DFT results

Crystal	Space group	System	Theory	Median mean free path Λ of thermal energy carriers [nm]	Median velocity of the phonons responsible for heat conduction [km/s]	Median lifetime of the phonons responsible for heat conduction [ps]
Ni2In3	P-3m1	at 600 K	DFT (r2SCAN)	9.4	2.2	3.8
Cu2SiSeS2	Imm2	at 300 K	DFT (r2SCAN)	150	2.6	43
SrGa2(P2O7)2	P-1	at 300 K	DFT (r2SCAN)	11	2.9	3.6
NaHoS2	R-3m	at 300 K	DFT (r2SCAN)	21	2.3	9.1
ordered Cd0.2Zn0.8S	P3m1	at 300 K	DFT (r2SCAN)	140	2.3	60
Yb3P6O6N8	P-3	at 300 K	DFT (r2SCAN)	2.0	1.8	1.2
L21 Fe2TaAl	-	at 300 K	DFT (r2SCAN)	210	3.7	61
AgScSi2O6	C2/c	at 300 K	DFT (r2SCAN)	3.8	2.3	1.6
Ba2SnS3F2	Pnma	at 600 K	DFT (r2SCAN)	20	2.1	7.5
Bi3Se4Br	C2/m	at 300 K	r2SCAN+rVV10	16	1.2	12
NaZnHP2O7	P-1	at 300 K	DFT (r2SCAN)	11	3.0	3.2
β-SiC	-	at 300 K	DFT (r2SCAN)	520	7.2	66
CuGaRhO4	P4122	at 600 K	DFT (r2SCAN)	32	3.1	7.8
FeCo	Fd-3m	at 300 K	DFT (r2SCAN)	47	2.9	16
Na2PtTeO6	P-31c	at 300 K	DFT (r2SCAN)	35	2.8	11
CdSnSb2	I-42d	at 300 K	r2SCAN+rVV10	180	1.8	92
Cu2WO4	P-1	at 300 K	DFT (r2SCAN)	8.9	1.6	5.2
MnInAlSe4	I-4	at 300 K	r2SCAN+rVV10	86	2.0	38
Cu2Sb-type MnAlGe	P4/nmm	at 600 K	DFT (r2SCAN)	15	3.2	4.5
MgAl2Te4	I-42m	at 300 K	r2SCAN+rVV10	50	1.7	25
CdI2-type NiO2	-	at 300 K	r2SCAN+U+rVV10	200	5.4	27
Ba2NiFe10Sn2O22	P-3m1	at 300 K	r2SCAN+U	49	2.9	13
Co2FeSnO6	R3	at 300 K	r2SCAN+U	94	3.7	22
BaLa2ZnS5	I4/mcm	at 300 K	DFT (r2SCAN)	17	2.3	6.6
Mg2GaTaN4	Pmn21	at 600 K	DFT (r2SCAN)	110	3.3	31
Y3InO6	Cmc21	at 600 K	DFT (r2SCAN)	6.2	2.5	2.3
CaMg2Sb2	P-3m1	at 600 K	r2SCAN+rVV10	23	2.3	9.1
MnInCr4Se8	F-43m	at 300 K	DFT (r2SCAN)	79	2.2	30
DyBi2O4Cl	P4/mmm	at 300 K	DFT (r2SCAN)	28	2.1	13
Pd3P2S8	P-3m1	at 300 K	r2SCAN+rVV10	37	1.6	20
Ga5P3Te3	Pmm2	at 600 K	r2SCAN+rVV10	22	1.8	13
downeyite (SeO2)	-	at 300 K	r2SCAN+rVV10	7.2	2.3	3.5